{"formula": "Pr8B7Cl7", "sg": "P-1", "xc": "r²SCAN", "elastic constant (C11) [GPa]": 143, "elastic constant (C12) [GPa]": 36.5, "elastic constant (C13) [GPa]": 20.0, "elastic constant (C22) [GPa]": 92.4, "elastic constant (C23) [GPa]": 23.6, "elastic constant (C33) [GPa]": 104}
{"formula": "hexagonal AlVO4", "sg": "P63mc, No. 186", "case": "hole-type charge carriers", "xc": "HSE06 + spin-orbit coupling", "Seebeck coefficient at 600 K (doping 1e+18 per cm³) [μV/K]": 824, "Seebeck coefficient at 600 K (doping 1e+19 per cm³) [μV/K]": 625, "Seebeck coefficient at 600 K (doping 1e+20 per cm³) [μV/K]": 427, "Seebeck coefficient at 600 K (doping 1e+21 per cm³) [μV/K]": 229}
{"formula": "Ca4SbPO", "sg": "I4mm", "xc": "r2SCAN + spin-orbit coupling", "valence split off energy [eV]": 0.32, "valence spin splitting [meV]": 0.00, "conduction spin splitting [meV]": 0.00}
{"formula": "monoclinic C2I4O2Pt2", "sg": "C2/c, No. 15", "case": "-1.6% biaxial strain parallel to (010)", "xc": "rVV10", "remark": "doubtful", "mean electron mass [electron masses]": 2.23}
{"formula": "CeNi2Sb2", "sg": "P4/nmm", "xc": "r²SCAN", "computed band gap [eV]": 0.0}
{"formula": "tetragonal Fe2AlGe", "sg": "P4/mmm, No. 123", "xc": "r²SCAN", "absorption of a small sphere in water (400 to 700 nm) [μm²/μm³]": 14, "absorption of a small sphere in water (700 to 1350 nm) [μm²/μm³]": 5.9}
{"formula": "Ruddlesden–Popper Nd2Ti2O5S2", "case": "self-trapped hole (STH)", "xc": "r²SCAN", "remark": "no self-trapped carrier was found", "trapping energy [eV]": 0.00}
{"formula": "MnAuZn2", "sg": "I4/mmm", "xc": "r²SCAN", "electrons per atom (filled shells, Mn 3d)": 5.7, "band centre from the Fermi level (filled shells, Mn 3d) [eV]": -3.50, "electrons per atom (filled shells, Au 5d)": 9.7, "band centre from the Fermi level (filled shells, Au 5d) [eV]": -5.53, "electrons per atom (filled shells, Zn 3d)": 10, "band centre from the Fermi level (filled shells, Zn 3d) [eV]": -7.95}
{"formula": "C4H10N2O2", "sg": "Pnma", "xc": "r2SCAN+rVV10", "distance to the next valence band [eV]": 0.00}
{"formula": "Rb2RhBr2F4", "sg": "I4/mmm", "xc": "r²SCAN", "energy above hull [meV/atom]": 44, "cohesive energy [eV/atom]": 3.45, "density [g/cm³]": 4.20}
{"formula": "tetragonal Mg2Rh5AlB2", "sg": "P4/mbm, No. 127", "xc": "r²SCAN", "plasma frequency [eV]": 4.23, "rms Fermi velocity [×10⁵ m/s]": 5.89, "resistivity times mean free path [×10⁻¹⁶ Ω m²]": 16.8, "lowest plasma frequency [eV]": 3.36, "highest plasma frequency [eV]": 5.58, "resistivity times mean free path along best axis [×10⁻¹⁶ Ω m²]": 9.61}
{"formula": "Rh2CdHg3", "sg": "Cmmm", "case": "+3% uniaxial strain along [010]", "xc": "vdW-DF-cx", "density of states within about 0.2 eV of the Fermi level [states/eV per atom]": 0.406}
{"formula": "orthorhombic Sr2Pd4Ga3", "sg": "Cmce, No. 64", "xc": "r²SCAN", "interband ε2 (0.5 eV)": 95, "interband ε2 (0.75 eV)": 59, "interband ε2 (1 eV)": 38, "interband ε2 (1.25 eV)": 25, "interband ε2 (1.5 eV)": 21, "interband ε2 (2 eV)": 13}
{"formula": "Cr3Si-type Zr3Hg", "xc": "r²SCAN", "states at the Fermi level per eV per atom of its element (Zr 4d)": 0.85, "states at the Fermi level per eV per atom of its element (Hg 5d)": 0.051}
{"formula": "VN(100)/HfSe2 monolayer", "xc": "r2SCAN+rVV10", "unrelaxed work of separation [J/m²]": 0.569, "spacing [Å]": 3.028, "work function of the contact [eV]": 3.801, "change of vacuum level on adding the sheet [eV]": 1.124}
{"formula": "orthorhombic V2O3F", "sg": "Imma, No. 74", "xc": "r2SCAN+U", "mean phonon frequency (V) [cm-1]": 312, "mean phonon frequency (O) [cm-1]": 445, "mean phonon frequency (F) [cm-1]": 319}
{"formula": "tetragonal HfMnRh4Zn2", "sg": "P4/mmm, No. 123", "xc": "r²SCAN", "largest spin moment within a sphere [μB]": 3.86}
{"formula": "orthorhombic TmMnGe", "sg": "Pnma, No. 62", "xc": "r²SCAN", "energy of formation [eV per atom]": -0.7}
{"formula": "orthorhombic PtP2O6", "sg": "Pmna, No. 53", "case": "S_O, 8i site at (0.11, 0.26, 0.83), under the growth conditions most favorable for the defect", "xc": "r2SCAN with HSE06 band edges", "formation energy with Fermi level in mid gap [eV]": 1.97}
{"formula": "orthorhombic Rb5As2Br2", "sg": "Cmce, No. 64", "xc": "r2SCAN+rVV10", "mean Bader charge (Rb) [e]": 0.77, "mean Bader charge (As) [e]": -1.08, "mean Bader charge (Br) [e]": -0.85}
{"formula": "orthorhombic LaAuS2", "sg": "Pnnm, No. 58", "xc": "r2SCAN+rVV10", "hole mass (along b) [m_e]": 0.65, "hole mass (along a) [m_e]": 0.93, "hole mass (along c) [m_e]": 1.1}
{"formula": "AuRhF5", "sg": "C2/c", "xc": "r²SCAN", "Curie temperature [K]": 64, "mean field temperature [K]": 93, "Curie Weiss temperature [K]": 93, "magnon bandwidth [meV]": 77, "spin wave stiffness [meV Å²]": 160, "exchange stiffness [pJ/m]": 0.61}
{"formula": "zinc blende InP", "sg": "F-43m, No. 216", "case": "Zn_In–Mg_In complex", "xc": "r²SCAN", "transition level above valence band (0/-2) [eV]": -0.12}
{"formula": "amorphous Se0.64Sb0.36", "xc": "r2SCAN+rVV10", "remark": "a learned potential made the glass; this method failed its lab check; its conductivities tend to be low", "Allen-Feldman thermal conductivity at 300 K [W/(m K)]": 0.166, "thermal diffusivity at 300 K [mm²/s]": 0.126}